Calculated properties

rhombohedral PtMn₃Te₈ [#166] / r2SCAN+rVV10 / volume of the conventional unit cell (hexagonal axes) 972.0 Å³ / number of formula units Z 3 / volume per atom 27.00 Å³
monoclinic GaTe / DFT (LDA) / volume of the conventional unit cell (24 atoms) 679.4 Å³
tetragonal TaHf₄C₅ [#87] / DFT-r2SCAN / cell volume 243.2 Å³ / number of atoms in the cell 20
trigonal Al₂Ga₃BAs₆ [#156] / DFT-r2SCAN / conventional cell volume (12 atoms) 256.0 Å³
triclinic CrLiNaF₅ [#2] / PBE+U / cell volume (16 atoms) 203.5 Å³
Hf2CoNi2PtSi4 [Cm] / PET-OMat-S (machine-learned potential) / unit cell volume (Z = 2) 282.1 Å³ / volume per atom 14.11 Å³
monoclinic Rh₂NiLa₆ [#14] / DFT-r2SCAN / cell volume 540.0 Å³ / number of atoms in the cell 18
tetragonal In₂Mn [#123] / DFT-r2SCAN / unit-cell volume 68.16 Å³ / number of formula units Z 1 / volume per atom 22.72 Å³
Cs2Sr2STe2 [C2/m] / MACE-MPA-0+D3(BJ) (machine-learned potential) / unit cell volume (14 atoms) 638.4 Å³
tetragonal NiSi₂ [#123] / DFT-HSE06 / unit cell volume (3 atoms) 38.85 Å³
rhombohedral AlGa₄InP₆ [#146] / GFN1-xTB (tight binding) / unit-cell volume (hexagonal axes, Z = 3) 817.2 Å³ / volume per atom 22.70 Å³
orthorhombic IrWO₄ [#65] / MACE-MPA-0 (machine-learned potential) (remark: doubtful: it relaxed to a cell whose proportions differ from the given one's by over 8%) / unit cell volume (Z = 2) 140.1 Å³
cubic La₂SbSe [#227] / DFT-PBEsol / unit cell volume (Z = 16) 1945 Å³
hexagonal RuMoSi [#187] / OFR2 / volume of the conventional unit cell (3 atoms) 41.34 Å³ / volume per atom 13.78 Å³
trigonal ordered GaSe₀.₅S₀.₅ [#164] / r2SCAN+rVV10 / cell volume V 184.5 Å³ / number of atoms in the cell 8 / volume per atom 23.06 Å³
monoclinic NbTa₃N₄O₄ [#8] / SevenNet-l3i5 (machine-learned potential) / unit cell volume 332.1 Å³ / number of formula units Z 2
triclinic Cr₂Si₅O₁₂ [#2] / r2SCAN+U / volume of the unit cell (Z = 2) 572.7 Å³ / volume per atom 15.07 Å³
monoclinic AlZnCuSe₃ [#8] / DFT-PBEsol / cell volume V 259.7 Å³ / number of formula units Z 2
ZrGeO4 [Cmmm] / mBEEF / unit-cell volume 133.2 Å³ / number of atoms in the cell 12 / volume per atom 11.10 Å³
tetragonal InScY₂N₄ [#119] / PET-OMat-S+D3(BJ) (machine-learned potential) / unit cell volume 212.2 Å³ / number of formula units Z 2
triclinic ordered Hf₀.₅Ti₀.₅V₂MoO₁₀ [#1] / DFT-r2SCAN / volume of the conventional unit cell 444.1 Å³ / number of atoms in the cell 28
hexagonal Hf₂Mg [#194] / DFT-r2SCAN / cell volume (6 atoms) 135.5 Å³ / volume per atom 22.58 Å³
hexagonal V₅P₃N [#193] / DFT-r2SCAN / cell volume V 205.7 Å³ / number of formula units Z 2 / volume per atom 11.43 Å³
tetragonal ScSi₂TaO₈ [#82] / r2SCAN+rVV10 / conventional cell volume (24 atoms) 223.6 Å³